## SnSiC2 (P3m1)
PET-OMAD-S (machine-learned potential) results
unit-cell volume (8 atoms): 104.6 Å³

## V2Ti2ZrN5 (Immm)
AM05 results
unit cell volume: 191.2 Å³
number of atoms in the cell: 20

## VTa5N6 (P-6)
SCAN results
cell volume V: 131.5 Å³
number of atoms in the cell: 12

## GeSi3O8 (R3m)
MACE-MPA-0 (machine-learned potential) results
unit cell volume (hexagonal axes): 656.2 Å³
number of formula units Z: 3